When interstitial H in BaTi5O11 in P21/c (in the growth that favours it most) is calculated with r2SCAN with HSE06 band edges (remark: further charges may be stable), the formation energy at the VBM for charge state +1 is -2.49 eV. When 4H SiC(0001)A grown on cubic ZrO2(111) is calculated with r2SCAN+rVV10, the ideal work of separation is 3.29 J/m², the shortest interfacial contact distance is 1.69 Å and the interfacial dipole shift is -1.66 eV.